Calculated properties

Ho$_2$Hg (No. 62) was studied in rev-vdW-DF2, where its conventional cell volume (12 atoms) equals 316.6 Å³. Within r2SCAN meta-GGA, Hf$_6$Ir$_7$Al$_{16}$ (No. 225) is found to have a conventional cell volume (116 atoms) of 1832 Å³. CrMoN2 (R-3m) was studied in MACE-MPA-0 (machine-learned potential) (remark: not the ground state), where its conventional cell volume (hexagonal axes) equals 115.5 Å³ and its number of atoms in the cell equals 12. Within DFT (PBEsol), GaSb$_2$BAs$_4$ (No. 156) is found to have a conventional cell volume (Z = 1) of 188.8 Å³ and a volume per atom of 23.60 Å³. CaNiC$_2$ (No. 38) was studied in r²SCAN+rVV10, where its conventional cell volume (Z = 2) equals 98.53 Å³. Within PET-OMat-S (machine-learned potential), CuAu-I-type Ga$_2$SbAs is found to have a conventional cell volume of 107.5 Å³ and a number of formula units Z of 1. Within r2SCAN meta-GGA, Hg$_2$PbS$_3$ (No. 164) is found to have a conventional cell volume (Z = 1) of 136.5 Å³. Sr$_2$Sb$_2$O$_2$Te$_3$ (No. 12) was studied in MACE-MPA-0+D3(BJ) (machine-learned potential), where its conventional cell volume equals 473.6 Å³, its number of atoms in the cell equals 18 and its volume per atom equals 26.31 Å³.